formula & symmetry & case & method & result \\
\hline
NaCu3Ni4O12 & Im-3 & - & r2SCAN+DMFT at 600 K & magnetic-ion contribution to the states at the poorer edge of the DMFT gap (0 if there is no gap or a wide band sets it) 0.00 % \\
Ti4GaC2 & R-3m & double counting: fixed, bands: pbesol, kelvin: 600 & PBEsol+DMFT at 600 K with a fixed double counting & magnetic-ion contribution to the states at the poorer edge of the DMFT gap (0 if there is no gap or a wide band sets it) 0.00 % \\
Fe3Co4Ga & P4/mmm & - & r2SCAN+DMFT at 600 K with a fixed double counting & magnetic-ion contribution to the states at the poorer edge of the DMFT gap (0 if there is no gap or a wide band sets it) 0.00 %; mean long-time local moment on iron in dynamical mean-field theory 2.46 μB \\
Ruddlesden-Popper Sr3Mo2O7 & - & j: 0.0, double counting: following, bands: r2scan, kelvin: 600 & r2SCAN+DMFT at 600 K with J = 0 eV & magnetic-ion contribution to the states at the poorer edge of the DMFT gap (0 if there is no gap or a wide band sets it) 0.00 % \\
Sc4Co4Ge7 & I4/mmm & - & PBEsol+DMFT at 600 K with a fixed double counting & magnetic-ion contribution to the states at the poorer edge of the DMFT gap (0 if there is no gap or a wide band sets it) 0.00 % \\
O3-NaTiO2 & R-3m & - & r2SCAN+DMFT at 600 K & magnetic-ion contribution to the states at the poorer edge of the DMFT gap (0 if there is no gap or a wide band sets it) 0.00 % \\
Cu4Nb3WO12 & R-3 & double counting: following, bands: pbesol, kelvin: 600 & PBEsol+DMFT at 600 K & magnetic-ion contribution to the states at the poorer edge of the DMFT gap (0 if there is no gap or a wide band sets it) 0.00 % \\
Mn3Co4Ge & I4/mmm & - & r2SCAN+DMFT at 600 K with a fixed double counting & magnetic-ion contribution to the states at the poorer edge of the DMFT gap (0 if there is no gap or a wide band sets it) 0.00 %; mean long-time local moment on manganese in dynamical mean-field theory 3.27 μB \\
YFe2C2 & Fddd & double counting: fixed, bands: r2scan, kelvin: 600 & r2SCAN+DMFT at 600 K with a fixed double counting & magnetic-ion contribution to the states at the poorer edge of the DMFT gap (0 if there is no gap or a wide band sets it) 0.00 % \\
TlRhO3 & Fd-3m & double counting: following, bands: r2scan, kelvin: 600 & r2SCAN+DMFT at 600 K & magnetic-ion contribution to the states at the poorer edge of the DMFT gap (0 if there is no gap or a wide band sets it) 0.00 % \\
Ca2MnAl3 & P63/mmc & double counting: fixed, bands: pbesol, kelvin: 600 & PBEsol+DMFT at 600 K with a fixed double counting & magnetic-ion contribution to the states at the poorer edge of the DMFT gap (0 if there is no gap or a wide band sets it) 0.00 %; mean long-time local moment on manganese in dynamical mean-field theory 3.24 μB \\
TiPtAl & P63/mmc & - & PBEsol+DMFT at 600 K with a fixed double counting & magnetic-ion contribution to the states at the poorer edge of the DMFT gap (0 if there is no gap or a wide band sets it) 0.00 % \\
FePd (iron palladium) & P21/m & double counting: fixed, bands: pbesol, kelvin: 600 & PBEsol+DMFT at 600 K with a fixed double counting & magnetic-ion contribution to the states at the poorer edge of the DMFT gap (0 if there is no gap or a wide band sets it) 0.00 %; mean long-time local moment on iron in dynamical mean-field theory 2.77 μB \\
Ti3TaIn2C2 & P3m1 & - & r2SCAN+DMFT at 600 K with a fixed double counting & magnetic-ion contribution to the states at the poorer edge of the DMFT gap (0 if there is no gap or a wide band sets it) 0.00 % \\
La2CoN3 & Immm & double counting: fixed, bands: pbesol, kelvin: 600 & PBEsol+DMFT at 600 K with a fixed double counting & magnetic-ion contribution to the states at the poorer edge of the DMFT gap (0 if there is no gap or a wide band sets it) 0.00 % \\
CaNiBN & P4/nmm & double counting: fixed, bands: r2scan, kelvin: 600 & r2SCAN+DMFT at 600 K with a fixed double counting & magnetic-ion contribution to the states at the poorer edge of the DMFT gap (0 if there is no gap or a wide band sets it) 0.00 % \\
Ni9Ge & P4/mmm & double counting: fixed, bands: pbesol, kelvin: 600 & PBEsol+DMFT at 600 K with a fixed double counting & magnetic-ion contribution to the states at the poorer edge of the DMFT gap (0 if there is no gap or a wide band sets it) 0.00 % \\
CuBeO2 & P42/mmc & double counting: following, bands: pbesol, kelvin: 600 & PBEsol+DMFT at 600 K & magnetic-ion contribution to the states at the poorer edge of the DMFT gap (0 if there is no gap or a wide band sets it) 38 % \\
BiNiO3 (bismuth nickelate) & P21/c & - & PBEsol+DMFT at 600 K & magnetic-ion contribution to the states at the poorer edge of the DMFT gap (0 if there is no gap or a wide band sets it) 7 % \\
TiFeCoGe & F-43m & double counting: fixed, bands: r2scan, kelvin: 600 & r2SCAN+DMFT at 600 K with a fixed double counting & magnetic-ion contribution to the states at the poorer edge of the DMFT gap (0 if there is no gap or a wide band sets it) 0.00 % \\
Nb3Mn2Pd & I41/amd & double counting: fixed, bands: r2scan, kelvin: 600 & r2SCAN+DMFT at 600 K with a fixed double counting & magnetic-ion contribution to the states at the poorer edge of the DMFT gap (0 if there is no gap or a wide band sets it) 0.00 % \\
CoPd & Cmcm & - & r2SCAN+DMFT at 600 K with a fixed double counting & magnetic-ion contribution to the states at the poorer edge of the DMFT gap (0 if there is no gap or a wide band sets it) 0.00 % \\
ThFe2GeC & P63/mmc & - & PBEsol+DMFT at 600 K with a fixed double counting & magnetic-ion contribution to the states at the poorer edge of the DMFT gap (0 if there is no gap or a wide band sets it) 0.00 % \\
cubic perovskite CaNbO3 & Pm-3m & u: 3.5, double counting: following, bands: pbesol, kelvin: 600 & PBEsol+DMFT at 600 K with U = 3.5 eV & magnetic-ion contribution to the states at the poorer edge of the DMFT gap (0 if there is no gap or a wide band sets it) 0.00 % \\